{"compound": "Cd3HgZn2Se6", "space_group": "Cm, #8", "method": "LDA", "remark": "doubtful: it includes the strain energy of another functional's geometry", "energy of mixing from Hg2ZnSe3 and Cd2ZnSe3 in the P3m1 structure [meV/atom]": 1.045}